First-principles data

crystal; symmetry; functional; result
RbPaWO6; Imma, #74; r²SCAN; "average Bader volume of Rb 31.5 Å^3; average Bader volume of Pa 15.9 Å^3; average Bader volume of W 8.6 Å^3; average Bader volume of O 16.7 Å^3"
Tl4Ca3Cl10; I4/mmm, #139; r2SCAN+rVV10; "average Bader volume of Tl 35.0 Å^3; average Bader volume of Ca 12.2 Å^3; average Bader volume of Cl 33.1 Å^3"
Y2Rh2Zn; C2/c, #15; r²SCAN; "average Bader volume of Y 16.0 Å^3; average Bader volume of Rh 24.8 Å^3; average Bader volume of Zn 17.8 Å^3"
Y4Pd12Cu; Im-3m, #229; r²SCAN; "average Bader volume of Y 14.0 Å^3; average Bader volume of Pd 18.9 Å^3; average Bader volume of Cu 11.6 Å^3"
Ba6AsSe2Br3; C2/m, #12; r2SCAN+rVV10; "average Bader volume of Ba 30.0 Å^3; average Bader volume of As 45.7 Å^3; average Bader volume of Se 42.2 Å^3; average Bader volume of Br 41.0 Å^3"
Mg2TiPt3; P4/mmm, #123; r²SCAN; "average Bader volume of Mg 5.2 Å^3; average Bader volume of Ti 9.4 Å^3; average Bader volume of Pt 24.4 Å^3"
RbNaTiO3; C2/c, #15; r²SCAN; "average Bader volume of Rb 24.3 Å^3; average Bader volume of Na 8.2 Å^3; average Bader volume of Ti 7.6 Å^3; average Bader volume of O 16.4 Å^3"
InGeAsS; P3m1, #156; r2SCAN+rVV10; "average Bader volume of In 21.1 Å^3; average Bader volume of Ge 22.1 Å^3; average Bader volume of As 28.7 Å^3; average Bader volume of S 29.1 Å^3"
Zr3RuZn2; P-3m1, #164; r²SCAN; "average Bader volume of Zr 15.2 Å^3; average Bader volume of Ru 25.0 Å^3; average Bader volume of Zn 18.7 Å^3"
Zr3MnAl3Ge2; P-62m, #189; r²SCAN; "average Bader volume of Zr 15.5 Å^3; average Bader volume of Mn 24.3 Å^3; average Bader volume of Al 10.4 Å^3; average Bader volume of Ge 26.3 Å^3"
La2RuIr3Si4; P-4m2, #115; r²SCAN; "average Bader volume of La 19.9 Å^3; average Bader volume of Ru 18.5 Å^3; average Bader volume of Ir 21.8 Å^3; average Bader volume of Si 13.3 Å^3"
C4H5N9Zn; P21/c, #14; r2SCAN+rVV10; "average Bader volume of Zn 10.9 Å^3; average Bader volume of C 7.2 Å^3; average Bader volume of N 13.2 Å^3; average Bader volume of H 5.6 Å^3"
La3Co2B2N3; I4/mmm; r²SCAN; "average Bader volume of La 19.0 Å^3; average Bader volume of Co 11.9 Å^3; average Bader volume of B 6.6 Å^3; average Bader volume of N 15.1 Å^3"
Cr5(PO4)4; P-1, #2; r2SCAN+U; "average Bader volume of Cr 10.0 Å^3; average Bader volume of P 2.8 Å^3; average Bader volume of O 14.7 Å^3"
MnAgAu6; Amm2; r²SCAN; "average Bader volume of Mn 11.7 Å^3; average Bader volume of Ag 15.8 Å^3; average Bader volume of Au 18.5 Å^3"
NiMn3O8; R-3m, #166; r2SCAN+U+rVV10; "average Bader volume of Ni 6.8 Å^3; average Bader volume of Mn 6.7 Å^3; average Bader volume of O 12.0 Å^3"
Y5Mg4Al; P4/mmm, #123; r²SCAN; "average Bader volume of Y 22.4 Å^3; average Bader volume of Mg 29.9 Å^3; average Bader volume of Al 36.1 Å^3"
La6FeSn2; Fm-3m, #225; r²SCAN; "average Bader volume of La 27.6 Å^3; average Bader volume of Fe 19.1 Å^3; average Bader volume of Sn 46.4 Å^3"
H2Si2O3; R-3; r2SCAN+rVV10; "average Bader volume of H 11.5 Å^3; average Bader volume of Si 3.4 Å^3; average Bader volume of O 18.3 Å^3"
SmFeGe2O7; P21/c, #14; r2SCAN+U; "average Bader volume of Sm 14.8 Å^3; average Bader volume of Fe 8.6 Å^3; average Bader volume of Ge 7.8 Å^3; average Bader volume of O 13.9 Å^3"
MgHfAuZn; F-43m; r²SCAN; "average Bader volume of Mg 5.7 Å^3; average Bader volume of Hf 15.2 Å^3; average Bader volume of Au 29.7 Å^3; average Bader volume of Zn 20.4 Å^3"
CuNi(SO4)2; P21/c, #14; r2SCAN+U; "average Bader volume of Cu 9.9 Å^3; average Bader volume of Ni 8.8 Å^3; average Bader volume of S 3.4 Å^3; average Bader volume of O 13.6 Å^3"
Y3ZrPd12; P4/mmm; r²SCAN; "average Bader volume of Y 13.2 Å^3; average Bader volume of Zr 12.5 Å^3; average Bader volume of Pd 18.1 Å^3"
UBi; Pm-3m, #221; r2SCAN+rVV10; "average Bader volume of U 24.9 Å^3; average Bader volume of Bi 31.1 Å^3"